Computed values

r2SCAN+rVV10 predicts that triclinic C₁₀H₁₂AgN₇O₃ (P1̄, No. 2) has an electrons per atom (filled shells, Ag 4d) of 9.8, a band centre from the valence band top (filled shells, Ag 4d) of -2.18 eV, an electrons per atom (filled shells, C 2p) of 2.5, a band centre from the valence band top (filled shells, C 2p) of -5.82 eV, an electrons per atom (filled shells, O 2p) of 4.5 and a band centre from the valence band top (filled shells, O 2p) of -3.86 eV. r2SCAN+rVV10 shifted to the HSE06 gap gives monoclinic C₁₁H₁₇NO₆ (P2₁, No. 4) an onset of direct absorption at 1 per μm of 6.50 eV, a calculated onset above band gap of 0.05 eV, an onset of direct absorption at 10 per μm of 7.27 eV, a direct absorption at 589 nm of 0.00 per μm and an efficiency of an ideal solar cell 0.5 μm thick by direct absorption of 0.0 %. r2SCAN+D3(BJ) gives trigonal TiNb₃S₈ (P3̄m1, No. 164) (biaxially strained by -2% in the (0001) plane) a calculated band gap of 0.00 eV. r2SCAN gives orthorhombic La₄Ni₂C₅ (Pmm2, No. 25) a volume of 17.0 Å³ per atom.